{"formula": "hexagonal Ca1 Ir1 Sn1", "sg": "P-62m", "case": "element: Ir", "xc": "DFT (r2SCAN)", "mean screening shift of the Ir 4f7/2 core level [eV]": 0.26}